r2SCAN+U gives MnGeF6 in #225 a net moment per formula unit of 0.00 μB.

r2SCAN gives KInMo3O8 in #186 a total magnetic moment of 0.00 μB per formula unit.

HSE12 predicts that FeNi7B4 in #35 (remark: another spin order may be lower) has a total spin moment per formula unit of 4.93 μB.

r2SCAN+D3(BJ)-ATM gives K2IrF6 in #164 (remark: other calculations of this phase find no net moment) a total magnetic moment of 1.00 μB/formula unit.

r2SCAN predicts that WCo3Ni4 in #139 has a net magnetic moment of 6.13 μB/formula unit.

r2SCAN gives K3CrH7 in #42 a net magnetic moment of 0.00 μB/formula unit.

r2SCAN+rVV10 predicts that CsBiHg2Cl6 in Pc has a magnetic moment of 0.00 μB/formula unit.

r2SCAN gives KNiAsO4 in #148 a net magnetic moment of 0.00 μB/formula unit.

r2SCAN gives LaY6Sc2 in P-62m a magnetic moment per formula unit of 4.57 μB.

PBEsol gives ScFe2 in #227 a magnetic moment per formula unit of 2.53 μB.

r2SCAN gives Cu8Sn in #139 a net moment per formula unit of 0.00 μB.

r2SCAN gives La4AgCoO8 in #65 a total spin moment of 0.00 μB/formula unit.

r2SCAN gives Lu2Zr4Ga3N3 in Cmcm a magnetic moment of 0.00 μB per formula unit.

r2SCAN predicts that TiW4C5 in #194 has a net magnetic moment of 0.00 μB per formula unit.

r2SCAN gives EuMnB4 in Cmmm (remark: the magnetic order is undecided) a magnetic moment per formula unit of 6.95 μB.

HSE06 gives PtMnTe4 in P2/m (remark: not the ground state) a total spin moment per formula unit of 3.40 μB.

r2SCAN gives Ca2Ir3In in #166 (remark: the magnetic order is undecided) a net magnetic moment of 0.7 μB per formula unit.

r2SCAN predicts that InTa2N2 in #14 has a total spin moment of 0.00 μB per formula unit.

r2SCAN predicts that VCuPd2 in F222 (remark: another spin order may be lower) has a total magnetic moment per formula unit of 1.63 μB.

WC gives Fe3RhN in #221 a net moment per formula unit of 6.92 μB.

optB86b-vdW gives delafossite PdCrO2 (remark: in its own antiferromagnetic order) a total spin moment of 0.00 μB/formula unit.

r2SCAN gives ScRu2Sb in #225 a magnetic moment per formula unit of 0.00 μB.

r2SCAN+rVV10 predicts that Pb4MnSe5 in #166 has a magnetic moment of 0.00 μB/formula unit.

r2SCAN+rVV10 gives AgMnCl3 in #36 a net magnetic moment of 0.00 μB/formula unit.

r2SCAN gives Ni2PdIrO8 in #35 a total magnetic moment of 2.49 μB per formula unit.

r2SCAN+rVV10 predicts that NaMgBi in P4/nmm has a magnetic moment per formula unit of 0.00 μB.

r2SCAN predicts that ScTiCoRh in #99 has a net magnetic moment of 1.0 μB/formula unit.

PBEsol gives KIr4O8 in F-43m a total spin moment per formula unit of 0.49 μB.

BLYP gives SnMoO4 in #109 (remark: not the ground state) a magnetic moment of 1.86 μB/formula unit.

r2SCAN+rVV10 predicts that TlSbO3 in #163 has a magnetic moment of 0.00 μB/formula unit.

optPBE-vdW gives Hf2Re3Fe in #166 (remark: another spin order may be lower) a total spin moment of 2.35 μB/formula unit.

r2SCAN predicts that Ta6Al7 in #166 has a total spin moment of 0.00 μB/formula unit.